Task: estimate the r2SCAN+SOC result for electrons in CaAu2SnSe4 (I222).
Answer: Seebeck coefficient at 600 K (doping 1e+18 per cm³) -541 μV/K, Seebeck coefficient at 600 K (doping 1e+19 per cm³) -346 μV/K, Seebeck coefficient at 600 K (doping 1e+20 per cm³) -177 μV/K and Seebeck coefficient at 600 K (doping 1e+21 per cm³) -82 μV/K

Task: estimate the r2SCAN+U result for FeSiO3 (C2/c).
Answer: net moment 0.00 μB per atom

Q: What does r2SCAN+SOC give for mobile holes (h⁺) in WMo3Te6Se2 (P-6m2) (remark: The undoped crystal's own electrons and holes change the coefficient by 10 μV/K or more up to 10¹⁹ per cm³ at 600 K and up to 10²⁰ at 900 K, and the second set's often at heavier doping and lower temperature too. Those values, of which some even have their sign reversed, hang on the gap, and on giving electrons and holes the same relaxation time. r2SCAN usually makes a gap too narrow)?
A: The Seebeck coefficient at 900 K (doping 1e+18 per cm³) is -130 μV/K, the Seebeck coefficient at 900 K (doping 1e+19 per cm³) is -17 μV/K, the Seebeck coefficient at 900 K (doping 1e+20 per cm³) is 292 μV/K and the Seebeck coefficient at 900 K (doping 1e+21 per cm³) is 161 μV/K.

Task: estimate the r2SCAN+rVV10 result for LiC5H3O4N2·H2O (P1).
Answer: electrons per atom (filled shells, C 2p) 2.1, band centre from the valence band top (filled shells, C 2p) -5.44 eV, electrons per atom (filled shells, O 2p) 4.8, band centre from the valence band top (filled shells, O 2p) -3.01 eV, electrons per atom (filled shells, N 2p) 3.6 and band centre from the valence band top (filled shells, N 2p) -5.69 eV

Q: What does DFT-PBEsol give for Fe3PbGe2 (P-6m2)?
A: The bulk modulus is 136 GPa.

Q: What does DFT-PBEsol give for BaCaF2Br2 (P4mm) (remark: without LO-TO splitting)?
A: The top optical phonon is 286 cm⁻¹.

Q: What does r2SCAN+SOC give for Ba2ZnAsN (P21/m)?
A: The valence spin splitting is 0.00 meV, the valence spin splitting coefficient α is 0.00 eV Å, the conduction spin splitting is 0.00 meV and the conduction spin splitting coefficient α is 0.00 eV Å.

Task: estimate the r2SCAN+U result for TlNiAtO6 (P312).
Answer: mean Bader basin volume (Tl) 15.9 Å³, mean Bader basin volume (Ni) 8.4 Å³, mean Bader basin volume (At) 11.6 Å³ and mean Bader basin volume (O) 13.2 Å³

Q: What does r2SCAN+U+rVV10 give for Li7MgMn6S7Br7 (P3)?
A: The bulk modulus is 39 GPa.

Q: What does DFT-r2SCAN give for the (20-21) facet of YCo3GeB (P6/mmm)?
A: The surface energy is 2.14 J/m².

Q: What does DFT-r2SCAN give for PdPt2Al2 (P4/mbm)?
A: The electrons per atom (filled shells, Pd 4d) is 9.4, the band centre from the Fermi level (filled shells, Pd 4d) is -2.27 eV, the electrons per atom (filled shells, Pt 5d) is 9.0, the band centre from the Fermi level (filled shells, Pt 5d) is -4.12 eV, the electrons per atom (filled shells, Al 3p) is 2.2 and the band centre from the Fermi level (filled shells, Al 3p) is -4.41 eV.

Q: What does r2SCAN+U give for Li4Co3Sn3Sb2O16 (Cm)?
A: The mean Bader basin volume (Li) is 3.2 Å³, the mean Bader basin volume (Co) is 9.2 Å³, the mean Bader basin volume (Sn) is 10.0 Å³, the mean Bader basin volume (Sb) is 9.5 Å³ and the mean Bader basin volume (O) is 13.9 Å³.